According to PBEsol, with HSE06's band energies, hexagonal molybdenum(IV) sulfide (P63/mmc) (carriers: holes) has a hole mobility from full matrix elements, along the best axis of 830 cm²/(V s), a hole mobility in the basal plane of 830 cm²/(V s), a hole mobility along c, where the crystal is tetragonal, trigonal or hexagonal of 350 cm²/(V s), a weighted hole mobility, the mobility times the density-of-states mass to the power 3/2 of 330 cm²/(V s), a momentum relaxation time of holes of 240 fs and a size of the Seebeck coefficient with 10¹⁸ holes per cm³, by that model of 380 μV/K. According to BEEF-vdW, orthorhombic Hf3Co (Cmcm) has a calculated band gap of 0.00 eV. At the r2SCAN+rVV10 shifted to the HSE06 gap level, monoclinic Na3ReCl7 (Cm) shows a refractive index at long wavelengths of 1.72, an electronic permittivity of 2.94, a refractive index at 589 nm of 1.76, a birefringence at long wavelengths of 0.012, a birefringence at 589 nm of 0.016 and a Abbe number of 20. At the r²SCAN level, Fe8Co2Ge (C2/m) shows a shear modulus of 75.8 GPa, a Young's modulus of 198 GPa, a Poisson ratio of 0.31, a density of 8.17 g/cm³, a hydrostatic bulk modulus of 169 GPa and a universal anisotropy index of 2.4. At the r2SCAN+rVV10 level, Mg2ZnTe3 (Cc) shows a mean Bader basin volume (Mg) of 7.6 Å³, a mean Bader basin volume (Zn) of 17.1 Å³ and a mean Bader basin volume (Te) of 52.4 Å³. At the r²SCAN level, a (121) slab of orthorhombic Th2B2C3 (Pnnm) shows a work function of 2.82 eV. According to r²SCAN, α-silver vanadium trioxide (C2/c) has an elastic constant (C44) of 8.0 GPa, an elastic constant (C55) of 11.8 GPa, an elastic constant (C66) of 11.7 GPa, an elastic constant (C15) of 4.9 GPa, an elastic constant (C25) of 4.2 GPa and an elastic constant (C35) of 10.2 GPa. At the r²SCAN level, tetragonal Mg2NbNi9 (P4/mmm) shows a bulk modulus of 172 GPa. At the r²SCAN level, orthorhombic Sc2VC3 (Pbam) shows an absorption of a small sphere in water (400 to 700 nm) of 15 μm²/μm³ and an absorption of a small sphere in water (700 to 1350 nm) of 8.1 μm²/μm³. At the r²SCAN level, orthorhombic CaAu5Ge2 (Immm) shows a states at the Fermi level of 0.29 per eV per atom. At the PET-OMAD-S (machine-learned potential) level, cubic ZrNbV4 (F-43m) (uniaxial strain ε = -0.5% along [111]) shows a lowest optical phonon at the zone centre (negative if imaginary) of 133.7 cm⁻¹. At the r2SCAN+rVV10 level, orthorhombic Mg2VSe4F (Pnnm) shows a net magnetic moment of 0.00 μB per atom. At the r²SCAN level, tetragonal Fe3Al5 (P4/mmm) shows a log moment slope with log volume of 5.67 and a hydrostatic bulk modulus of 123 GPa. At the HSE06 level, tetragonal Ca2LuPt7P3 (I-4m2) shows a calculated band gap of 0.00 eV. According to r2SCAN + spin-orbit coupling, rhombohedral Ac2PbAt2 (R-3m) has a r2SCAN gap with the coupling of 0.23 eV. At the HSE06 level, the F_N–Cd_Ga complex in gallium(III) nitride shows a net spin moment (charge +1) of 0 μB and a net spin moment (charge -1) of 0 μB. At the r²SCAN level, orthorhombic Mg5In3 (Fmmm) shows a permittivity at 633 nm (ε1) of -35 and a permittivity at 633 nm (ε2) of 26. At the r²SCAN level, tetragonal Pd2Bi (I4/mmm) shows a states at the Fermi level per eV per atom of its element (Pd 4d) of 0.25, a states at the Fermi level per eV per atom of its element (Bi 6s) of 0.086 and a states at the Fermi level per eV per atom of its element (Bi 6p) of 0.41. According to r2SCAN+U, orthorhombic CsNpNbO6 (Imma) has a net magnetic moment of 0.00 μB per atom. According to r2SCAN+rVV10, RbInTe2 (I4/mcm) has a nearest neighbours (In–Te) of 2.83 Å and a nearest neighbours (Rb–Rb) of 3.69 Å. According to G0W0+BSE, orthorhombic Ba2Al2O5 (Immm) has a binding energy of the lowest direct exciton of 0.994 eV and a refractive index at 589 nm with excitons of 1.677. According to r2SCAN with HSE06 band edges, a F_O center in mullite-type Bi2Al4O9 (at (0.14, 0.07, 0), Wyckoff 4g, synthesis conditions most conducive to this defect) (remark: further charges may be stable) has a formation energy with Fermi level at valence band top (charge +1) of -1.90 eV, a formation energy with Fermi level at valence band top (charge 0) of 1.64 eV and a formation energy with Fermi level at valence band top (charge -1) of 5.97 eV. At the r²SCAN level, orthorhombic Pd4Cu3Sb (Pmma) shows an absorption of a small sphere in water (400 to 700 nm) of 20 μm²/μm³ and an absorption of a small sphere in water (700 to 1350 nm) of 4.8 μm²/μm³. At the rev-vdW-DF2 level, a Hf_Y center in tetragonal YZr4Ru5 (P4/mmm) (1 out of 4) shows a density of states within about 0.4 eV of the Fermi level of 0.334 states/eV per atom.